Calculated properties

monoclinic KBaGaO<sub>3</sub> [C2/m, No. 12] | DFT-r2SCAN | unit cell volume: 450.3 Å³ | number of atoms in the cell: 24 | volume per atom: 18.76 Å³
trigonal NaZnMoF<sub>6</sub> [P-31c, No. 163] | r2SCAN+U | unit cell volume (Z = 2): 240.7 Å³
vacancy-ordered double perovskite Cs<sub>2</sub>PtBr<sub>6</sub> [Fm-3m, No. 225] | DFT-PBEsol | unit cell volume: 1197 Å³ | number of formula units Z: 4 | volume per atom: 33.26 Å³
hexagonal RbZnAs [P6<sub>3</sub>/mmc, No. 194] | GAM | unit cell volume: 185.7 Å³ | number of formula units Z: 2
orthorhombic SnSi<sub>7</sub> [Amm2, No. 38] | GFN1-xTB (tight binding) | unit cell volume: 367.5 Å³ | number of formula units Z: 2 | volume per atom: 22.97 Å³
HfCo2Si2 [I4/mmm] | MS0 | unit cell volume (Z = 2): 129.2 Å³ | volume per atom: 12.92 Å³
rhombohedral RaNbF<sub>6</sub> [R-3m, No. 166] | DFT-r2SCAN | unit cell volume (hexagonal axes, Z = 3): 384.0 Å³
monoclinic Tl<sub>2</sub>In<sub>3</sub>P<sub>3</sub>S<sub>3</sub> [Pm, No. 6] | optB88-vdW | unit cell volume: 309.4 Å³ | number of atoms in the cell: 11
cubic Sc<sub>2</sub>PdAg [Fm-3m, No. 225] | AM05 | unit cell volume: 294.2 Å³ | number of atoms in the cell: 16 | volume per atom: 18.39 Å³
monoclinic Y<sub>6</sub>C<sub>2</sub>I<sub>7</sub> [C2/m, No. 12] | r2SCAN+rVV10 | unit cell volume: 878.7 Å³ | number of formula units Z: 2 | volume per atom: 29.29 Å³
rhombohedral InCuS [R-3m, No. 166] | DFT-r2SCAN | unit cell volume (hexagonal axes, Z = 12): 806.7 Å³
orthorhombic Zr<sub>3</sub>WN<sub>4</sub> [Pmm2, No. 25] | DFT-r2SCAN | unit cell volume: 91.50 Å³ | number of atoms in the cell: 8